DFT results

- HfLi2Rb2Te4 (C222, orthorhombic): r2SCAN+rVV10 unit cell volume (Z = 2) 629.1 Å³
- SnGePb8 (R3m, rhombohedral): rev-vdW-DF2 unit cell volume (hexagonal axes) 1218 Å³, number of formula units Z 3, volume per atom 40.61 Å³
- rhombohedral ZIS (R3m, rhombohedral): PBE unit cell volume (hexagonal axes) 506.9 Å³, number of formula units Z 3
- PNbO4 (Cmcm): PBEsol unit cell volume 385.1 Å³, number of atoms in the cell 24
- MnMgBr6 (P-1, triclinic): MACE-MPA-0 (machine-learned potential) unit cell volume (8 atoms) 222.5 Å³
- calcium bromide chloride (CaBrCl) (P4/nmm, tetragonal): r2SCAN unit cell volume (6 atoms) 154.7 Å³, volume per atom 25.78 Å³
- hexagonal close-packed rhodium metal: GFN1-xTB (tight binding) unit cell volume (2 atoms) 28.73 Å³, volume per atom 14.37 Å³
- Ba2YInTe5 (Cmc21): PBEsol unit cell volume 1258 Å³, number of atoms in the cell 36
- ZrAu2Al (P63/mmc): LDA unit cell volume 142.5 Å³, number of formula units Z 2
- CoAcGeH (P4/nmm, tetragonal): r2SCAN unit cell volume (8 atoms) 144.6 Å³, volume per atom 18.08 Å³
- Mg5SrTe6 (C2/m, monoclinic): HSE06 unit cell volume (Z = 2) 671.0 Å³
- PbAu2S3 (Cc, monoclinic): PET-OMat-S (machine-learned potential) unit cell volume 845.6 Å³, number of atoms in the cell 24
- Pb2Sr7BaTe10 (Amm2, orthorhombic): HSE06 unit cell volume 1506 Å³, number of atoms in the cell 40, volume per atom 37.66 Å³
- BaGaO4B (P-6, hexagonal): r2SCAN unit cell volume (Z = 1) 90.44 Å³
- AlZnIr2 (Fm-3m, cubic): PBEsol unit cell volume (16 atoms) 213.6 Å³, volume per atom 13.35 Å³
- fcc tin: r2SCAN unit cell volume 109.5 Å³, number of atoms in the cell 4, volume per atom 27.38 Å³